Calculated properties

formula & space group & method & Seebeck coefficient with 10¹⁹ holes per cm³ at 900 K by AMSET [μV/K] & rate at which polar phonons scatter holes in the pure crystal at 900 K [per ps] & share of polar phonons in the pure crystal's scattering of holes at 900 K [%] \\
\hline
AuAg$_2$Ge$_2$Si$_3$P$_6$ & Cm, no. 8 & AMSET without the carriers' screening of phonons (r²SCAN's bands fitted to HSE06's, with spin-orbit coupling) & 482 & 46.4 & 76 \\